## V2Se [C2/m]
r2SCAN meta-GGA results
theoretical bandgap: 0.00 eV